First-principles data

Calculations on AlGe2Sb (I-42d) (+0.8% biaxial strain in the (001) plane) with r2SCAN yield a min. optical phonon freq. at Γ (imag. as negative) of 68.42 cm^-1.

With PBEsol, we obtain for Ba2LaSbO6 (Fm-3m) a min. optical phonon freq. at Γ (imag. as negative) of -123.2 cm^-1, an average ε∞ of 4.389, a direction-averaged n(0) of 2.095 and a refractive index difference ne − no of 0.000.

With GFN1-xTB (tight binding), we obtain for beta1-trinickel silicide a min. optical phonon freq. at Γ (imag. as negative) of -42.76 cm^-1.

With r2SCAN, we obtain for Ca2Rh3Ni (R-3m) (+2% uniaxial strain along [1-100], other dimensions held) a min. optical phonon freq. at Γ (imag. as negative) of 99.85 cm^-1.

Calculations on hexagonal cadmium selenide (under biaxial strain of +1% in the (10-10) plane) with PBEsol yield a min. optical phonon freq. at Γ (imag. as negative) of 32.55 cm^-1, a directionally averaged lattice thermal conductivity κL at 300 K of 7.620 W/mK, a κL perpendicular to c at 300 K of 7.366 W/mK, a phonon thermal conductivity along the c-axis at 300 K of 8.127 W/mK and an isotopically pure lattice thermal conductivity κ_pure at 300 K, averaged over x, y and z of 7.794 W/mK. In experiments on CdSe (hexagonal, P63mc), the thermal conductivity is 6.9 W/(m K) (single crystal, along c, undoped). In experiments on unstrained CdSe (P63mc), the thermal conductivity is 9 W/(m K) (300 K, approximate). In experiments on unstrained CdSe (hexagonal, point group 6mm, P63mc), the thermal conductivity is 6.2 W/(m K) (single crystal, in the basal plane, 293 K).

With r2SCAN+rVV10, we obtain for Sn2WMoS8 (P3m1) a min. optical phonon freq. at Γ (imag. as negative) of -35.19 cm^-1.

Calculations on Pt9Al2Sn (P-3m1) with PBEsol yield a min. optical phonon freq. at Γ (imag. as negative) of 46.54 cm^-1.

With r2SCAN+D3(BJ), we obtain for ytterbium oxychloride (R-3m) (remark: doubtful: two programs disagree under rVV10) a min. optical phonon freq. at Γ (imag. as negative) of 76.88 cm^-1.

Calculations on W4Se5Te3 (P3m1) (+2% uniaxial strain along [1-100]) with rVV10 yield a min. optical phonon freq. at Γ (imag. as negative) of 13.42 cm^-1.

Calculations on NbRu2Al (Fm-3m) (under biaxial strain of +1.5% in the (001) plane) with PBEsol yield a min. optical phonon freq. at Γ (imag. as negative) of 190.8 cm^-1.

With r2SCAN, we obtain for LiVTe2 (P63/mmc) (-1% biaxial strain in the (0001) plane) a min. optical phonon freq. at Γ (imag. as negative) of 35.70 cm^-1.

With r2SCAN, we obtain for Cd2Zn3S2Se3 (R3m) (under biaxial strain of -2% in the (11-20) plane) a min. optical phonon freq. at Γ (imag. as negative) of 27.36 cm^-1.

Calculations on TaVIr2O8 (Immm) (under biaxial strain of +0.5% in the (001) plane) with r2SCAN yield a min. optical phonon freq. at Γ (imag. as negative) of 70.78 cm^-1.

Calculations on MgNiO2 (I41/amd) (under biaxial strain of -1% in the (001) plane) with PBEsol (remark: not the ground state) yield a min. optical phonon freq. at Γ (imag. as negative) of 188.3 cm^-1.

Calculations on Fe3PdP (Pm-3m) with PET-OMat-S (machine-learned potential) yield a min. optical phonon freq. at Γ (imag. as negative) of -154.2 cm^-1.

With PET-OMat-S (machine-learned potential), we obtain for TiV2MoO6 (R3) (under biaxial strain of +1.2% in the (11-20) plane) a min. optical phonon freq. at Γ (imag. as negative) of 186.7 cm^-1.